Simulation summary

Within PET-OMat-S+D3(BJ) (machine-learned potential), YTaBr5Cl3 (P1) is found to have a cell volume (Z = 1) of 312.3 Å³.
Within r²SCAN+rVV10, beryllium difluoride (Cmcm) is found to have a cell volume (72 atoms) of 1289 Å³ and a volume per atom of 17.90 Å³.
niobium diarsenide (C2/m) was studied in PET-OMat-S+D3(BJ) (machine-learned potential), where its cell volume (12 atoms) equals 213.2 Å³.
MnZnO2 (P-6m2) was studied in DFT (PBEsol) (remark: not the ground state), where its cell volume equals 47.71 Å³, its number of atoms in the cell equals 4 and its volume per atom equals 11.93 Å³.
Within DFT (PBEsol), NiCu6 (R-3) is found to have a cell volume (hexagonal axes) of 233.9 Å³ and a number of formula units Z of 3.
RbTaBr6 (R-3m) was studied in hybrid DFT (HSE06), where its cell volume (hexagonal axes) equals 915.0 Å³ and its number of atoms in the cell equals 24.
Fr2ZrBr6 (Fm-3m) was studied in r²SCAN+rVV10, where its cell volume (36 atoms) equals 1295 Å³.
Within MACE-MPA-0 (machine-learned potential), Zr2HfGeO8 (I-4) is found to have a cell volume of 270.6 Å³, a number of atoms in the cell of 24 and a volume per atom of 11.28 Å³.
Within DFT (PBE), Ag3Co3Sn2 (R3m) is found to have a cell volume (hexagonal axes) of 380.9 Å³ and a number of formula units Z of 3.
CoCuAl (P3m1) was studied in EAM (force field) (remark: doubtful: it relaxed to a cell whose proportions differ from the given one's by over 8%), where its cell volume (3 atoms) equals 39.31 Å³.
Within DFT (PBEsol), ZnBiP (I212121) is found to have a cell volume of 273.3 Å³ and a number of formula units Z of 4.
PdSi6 (R-3m) was studied in DFT (r2SCAN), where its cell volume (hexagonal axes, Z = 3) equals 386.8 Å³.
rutile TiO2 (P42/mnm) was studied in DFT (PBEsol), where its cell volume equals 62.39 Å³ and its number of formula units Z equals 2.
LiCuInF6 (P42nm) was studied in r²SCAN+U, where its cell volume (Z = 2) equals 211.5 Å³.
Within DFT (r2SCAN), Ti2TaAl3 (Cmmm) is found to have a cell volume (Z = 2) of 194.0 Å³ and a volume per atom of 16.16 Å³.
In4P3Sb (Pmm2) was studied in PET-OMat-S (machine-learned potential), where its cell volume (8 atoms) equals 229.8 Å³.
Within DFT (PBEsol), LiTa2O5 (Pnma) is found to have a cell volume (32 atoms) of 400.5 Å³.
Within MACE-MPA-0 (machine-learned potential), SnGeSi2S8 (Pmmm) is found to have a cell volume (12 atoms) of 243.1 Å³.
Tl5BiF8 (R-3m) was studied in DFT (r2SCAN), where its cell volume (hexagonal axes, 42 atoms) equals 1024 Å³.
Within DFT (PBEsol), NaCuZnSnS4 (I-4) is found to have a cell volume (Z = 2) of 347.9 Å³.
Within SCAN+rVV10, La4TeSe3At4 (Cm) is found to have a cell volume (24 atoms) of 958.2 Å³ and a volume per atom of 39.92 Å³.
Within DFT (LDA), CsRbCa2Sb2 (P4mm) is found to have a cell volume of 232.4 Å³ and a number of atoms in the cell of 6.
Within DFT (PBEsol), scandium(III) oxide (C2/m) is found to have a cell volume (Z = 4) of 238.5 Å³.
Within r²SCAN+U, NiHfF6 (Fm-3m) is found to have a cell volume of 509.4 Å³ and a number of atoms in the cell of 32.
Within MS-B86bl, B2 cobalt monoaluminide (Pm-3m) is found to have a cell volume (Z = 1) of 22.77 Å³.
HgZn3S4 (Amm2) was studied in Stillinger-Weber (force field), where its cell volume (16 atoms) equals 338.9 Å³.
CsSrYBr6 (Pc) was studied in r²SCAN+rVV10, where its cell volume (Z = 2) equals 716.9 Å³ and its volume per atom equals 39.83 Å³.
CdSi2 (R-3m) was studied in DFT (r2SCAN), where its cell volume (hexagonal axes, 18 atoms) equals 363.6 Å³.
Mn3ZnN antiperovskite was studied in DFT (r2SCAN), where its cell volume (5 atoms) equals 61.92 Å³ and its volume per atom equals 12.38 Å³.
Ta6AuSb (P-4m2) was studied in DFT (r2SCAN), where its cell volume equals 288.3 Å³ and its number of formula units Z equals 2.
strontium dichloride (P-62m) was studied in PBE+D4 (remark: doubtful: the cell isn't fully relaxed), where its cell volume equals 232.1 Å³ and its number of atoms in the cell equals 9.
Within DFT (PBE), Zr2Ga (I4/mcm) is found to have a cell volume of 245.9 Å³ and a number of atoms in the cell of 12.